r2SCAN+SOC gives CaZrTiPt2 [I-4m2] a cell volume V (Z = 2) of 215.7 Å³.
PET-MAD-S 1.6 (machine-learned potential) predicts that SiGe [P3m1] has a cell volume (6 atoms) of 128.4 Å³.